Simulation summary

Calculations on NH₄Ti(C₂O₄)₂·2H₂O [P6₄22] with r2SCAN+U+rVV10 yield a max. atomic-sphere spin moment m_s of 0.72 μ_B.
Calculations on Br₆HgInU [P-31c] with r2SCAN+U yield a max. atomic-sphere spin moment m_s of 1.36 μ_B.
Calculations on Cs₂F₆NiSr [Fm-3m] with r2SCAN+U yield a max. atomic-sphere spin moment m_s of 1.76 μ_B.
Calculations on Cs₂MnSe₄V [Fddd] with r2SCAN+rVV10 yield a max. atomic-sphere spin moment m_s of 4.05 μ_B.
With r2SCAN+rVV10, we obtain for Te₈Ti₅ [C2/m] a max. atomic-sphere spin moment m_s of 0.68 μ_B.
With DFT-r2SCAN, we obtain for Co₆Nb₅Ta₂ [R-3m] a max. atomic-sphere spin moment m_s of 1.13 μ_B.
Calculations on Ca₃Cu₂F₂O₄ [I4/mmm] with r2SCAN+U yield a max. atomic-sphere spin moment m_s of 0.57 μ_B.
Calculations on AmBa₂GdO₆ [Fm-3m] with DFT-r2SCAN yield a max. atomic-sphere spin moment m_s of 6.82 μ_B.
Calculations on Br₆LiU [C2] with r2SCAN+rVV10 yield a max. atomic-sphere spin moment m_s of 1.20 μ_B.
With DFT-r2SCAN, we obtain for CaGeIrO6 [P-31c] a max. atomic-sphere spin moment m_s of 1.07 μ_B.
Calculations on Cl₆CoMnRb [P1] with r2SCAN+U+rVV10 yield a max. atomic-sphere spin moment m_s of 3.80 μ_B.
With r2SCAN+U, we obtain for RbFeRu2O8 [C2/m] a max. atomic-sphere spin moment m_s of 3.80 μ_B.
With r2SCAN+U, we obtain for CuO₅Ti₂ [C2/c] a max. atomic-sphere spin moment m_s of 0.71 μ_B, an average spin splitting in the highest 1 eV of occupied states of 0.052 eV, an average spin splitting within 1 eV above the conduction band minimum of 0.031 eV and a min E(other magnetic orders) − min E(altermagnetic orders) of 0.0 meV per magnetic atom.
Calculations on Ca₂CrGe₃Pt₄ [P-4m2] with DFT-r2SCAN yield a max. atomic-sphere spin moment m_s of 3.26 μ_B.
Calculations on C3H8CoN2O6 [P212121] with r2SCAN+U+rVV10 yield a max. atomic-sphere spin moment m_s of 2.62 μ_B, an average spin splitting in the highest 1 eV of occupied states of 0.012 eV, an average spin splitting within 1 eV above the conduction band minimum of 0.003 eV and a min E(other magnetic orders) − min E(altermagnetic orders) of 1.0 meV per magnetic atom.
Calculations on Ga₆MnRu₅ [Immm] with DFT-r2SCAN yield a max. atomic-sphere spin moment m_s of 3.68 μ_B.